Simulation summary

Sc3RuRh2Ge3 (Amm2) | r2SCAN meta-GGA | cell volume (Z = 2) 293.9 Å³
MoReSTe3 (P3m1) | PBE+D3(BJ) | unit cell volume (6 atoms) 129.8 Å³